Calculated properties

Ca4BiAs2 in I-42d, no. 122 by r2SCAN+rVV10 -> plasma frequency 1.95 eV, rms Fermi velocity 2.31 ×10⁵ m/s, resistivity times mean free path 34.3 ×10⁻¹⁶ Ω m², lowest plasma frequency 1.90 eV, highest plasma frequency 1.98 eV, resistivity times mean free path along best axis 33.4 ×10⁻¹⁶ Ω m²
ScCoC in C2/m by DFT (r2SCAN) -> plasma frequency 3.35 eV, rms Fermi velocity 3.82 ×10⁵ m/s, resistivity times mean free path 17.0 ×10⁻¹⁶ Ω m², lowest plasma frequency 2.27 eV, highest plasma frequency 4.43 eV, resistivity times mean free path along best axis 10.1 ×10⁻¹⁶ Ω m²